DFT results

## Ca5Si2N6 (C2/m)
r2SCAN meta-GGA results
vibrational entropy S_vib at T = 50 K: 13 J/(mol K)
vibrational entropy S_vib at T = 100 K: 55 J/(mol K)
vibrational entropy S_vib at T = 200 K: 151 J/(mol K)
vibrational entropy S_vib at T = 298 K: 235 J/(mol K)
vibrational entropy S_vib at T = 600 K: 425 J/(mol K)
vibrational entropy S_vib at T = 1000 K: 581 J/(mol K)

## WAlO4 (Cmmm)
r²SCAN+U results
vibrational entropy S_vib at T = 50 K: 4.8 J/(mol K)
vibrational entropy S_vib at T = 100 K: 18.6 J/(mol K)
vibrational entropy S_vib at T = 200 K: 55.2 J/(mol K)
vibrational entropy S_vib at T = 298 K: 91.2 J/(mol K)
vibrational entropy S_vib at T = 600 K: 176.4 J/(mol K)
vibrational entropy S_vib at T = 1000 K: 247.8 J/(mol K)

## MgS (R3m)
r2SCAN meta-GGA results
vibrational entropy S_vib at T = 50 K: 3.8 J/(mol K)
vibrational entropy S_vib at T = 100 K: 13.4 J/(mol K)
vibrational entropy S_vib at T = 200 K: 34.2 J/(mol K)
vibrational entropy S_vib at T = 298 K: 50.4 J/(mol K)
vibrational entropy S_vib at T = 600 K: 82.8 J/(mol K)
vibrational entropy S_vib at T = 1000 K: 107.8 J/(mol K)
measured: MgS (Fm-3m): standard entropy 50.33 J/(mol K) (298.15 K)

## KSi (P-43n)
r2SCAN meta-GGA results
vibrational entropy S_vib at T = 50 K: 10.4 J/(mol K)
vibrational entropy S_vib at T = 100 K: 28.6 J/(mol K)
vibrational entropy S_vib at T = 200 K: 55.2 J/(mol K)
vibrational entropy S_vib at T = 298 K: 73.0 J/(mol K)
vibrational entropy S_vib at T = 600 K: 106.4 J/(mol K)
vibrational entropy S_vib at T = 1000 K: 131.6 J/(mol K)